{"compound": "NaKTe", "space_group": "F-43m", "method": "AM05", "mean electron effective mass [m_e]": 0.26}
{"compound": "TcIn7Ga24P32", "space_group": "P-43m", "method": "r2SCANh", "theoretical band gap [eV]": 1.53}
{"compound": "KAuS", "space_group": "Pnma", "method": "HSE", "theoretical band gap [eV]": 3.00}
{"compound": "Sb2Ga2Al3As7", "space_group": "R3m", "method": "DFT-LDA", "density of states within about 0.4 eV of the Fermi level [states/eV per atom]": 0.350}
{"compound": "LaCo3Zn2", "space_group": "P6/mmm", "method": "r²SCAN", "resistivity times mean free path along worst axis [×10⁻¹⁶ Ω m²]": 19.3, "spin polarisation of current [%]": 38}
{"compound": "LiVF3", "space_group": "R3c", "method": "HSE", "sizes of the largest moments within atomic spheres (V) [μB]": 2.29}
{"compound": "In5SnSb3Te", "space_group": "P1", "method": "HSE06 with spin–orbit coupling", "undoped conductivity over relaxation time (best conducting, 300 K) [×10¹⁸ per Ω m s]": 0.088, "undoped conductivity over relaxation time (best conducting, 600 K) [×10¹⁸ per Ω m s]": 0.58, "undoped conductivity over relaxation time (best conducting, 900 K) [×10¹⁸ per Ω m s]": 1.3, "undoped conductivity over relaxation time (second, 300 K) [×10¹⁸ per Ω m s]": 0.085, "undoped conductivity over relaxation time (second, 600 K) [×10¹⁸ per Ω m s]": 0.55, "undoped conductivity over relaxation time (second, 900 K) [×10¹⁸ per Ω m s]": 1.2}
{"compound": "In(TeO3)Cl", "space_group": "P21/c", "system": "at 300 K", "method": "r2SCAN+rVV10", "lattice thermal conductivity within one 100 nm grain (a) [W/(m K)]": 1.0, "lattice thermal conductivity within one 100 nm grain (b) [W/(m K)]": 3.4, "lattice thermal conductivity within one 100 nm grain (c) [W/(m K)]": 3.9}
{"compound": "Ti5Al2C3(0001) grown on SnO2(110)", "method": "r2SCAN+rVV10", "shortest distance across [Å]": 1.92, "interface dipole [eV]": -0.97}
{"compound": "U2Al3C4", "space_group": "P63/mmc", "method": "r²SCAN", "colour CIELAB (L*)": 69, "colour CIELAB (a*)": -4, "colour CIELAB (b*)": 3, "colour CIELAB (C*)": 5}
{"compound": "La2CuGe6", "space_group": "Amm2", "system": "(113) face, top layer 3 Ge, then 2 La", "method": "r²SCAN", "work function [eV]": 3.55}
{"compound": "Zr(10-10) grown on Se(10-10)", "method": "r2SCAN+rVV10", "remark": "this method failed a lab check: work of separation", "work of separation [J/m²]": 5.38}
{"compound": "SiNF", "space_group": "Pmn21", "method": "r2SCAN+rVV10", "mean Bader basin volume (Si) [Å³]": 3.0, "mean Bader basin volume (N) [Å³]": 16.4, "mean Bader basin volume (F) [Å³]": 14.3}
{"compound": "Pm-3m KHgF3(100) on Pnma ThS2(100)", "method": "r2SCAN+rVV10 with HSE06 band edges", "valence offset (film less substrate) [eV]": -1.22, "conduction offset (film less substrate) [eV]": -0.71}
{"compound": "Pt2AgB", "space_group": "R-3m", "method": "r²SCAN", "absorption of a small sphere in water (400 to 700 nm) [μm²/μm³]": 21, "absorption of a small sphere in water (700 to 1350 nm) [μm²/μm³]": 4.6}
{"compound": "Nb3Rh2Au", "space_group": "P4/mmm", "method": "r²SCAN", "states at the Fermi level per eV per atom of its element (Nb 4d)": 1.17, "states at the Fermi level per eV per atom of its element (Rh 4d)": 0.38, "states at the Fermi level per eV per atom of its element (Au 5d)": 0.14}